| Formula | Space group | System | Functional | D(E) averaged from about 0.2 eV below to about 0.2 eV above EF [states/eV per atom] |
|---|---|---|---|---|
| Nb2Sn3 | Cmce | (001) surface, 10.6 Å film | WC | 0.673 |